DFT results

Sr2Mg2ZnAu3Al4 in Cm by SevenNet-l3i5 (machine-learned potential) -> unit cell volume (Z = 2) 527.6 Å³, volume per atom 21.98 Å³
magnesium silicon nitride in R3m by vdW-DF-C09 -> unit cell volume (hexagonal axes) 132.4 Å³, number of atoms in the cell 12, volume per atom 11.03 Å³
CaSe3 (calcium selenide) in Cmcm by DFT-r2SCAN -> unit cell volume (Z = 4) 434.9 Å³
sodium indate in R-3m by DFT (LDA) -> unit cell volume (hexagonal axes, Z = 3) 143.5 Å³, volume per atom 11.96 Å³
ZrNiSi in Pnma by DFT-PBEsol -> unit cell volume (Z = 4) 175.3 Å³
Ba2NiSi in Pmmn by DFT-r2SCAN -> unit cell volume 237.4 Å³, number of formula units Z 2
InSn2S6 (indium tin sulfide) in P-3m1 by r2SCAN+rVV10 -> unit cell volume 205.3 Å³, number of atoms in the cell 9
Y3Sc3InN7 (yttrium scandium indium nitride) in R3m by DFT-PBE -> unit cell volume (hexagonal axes) 550.3 Å³, number of formula units Z 3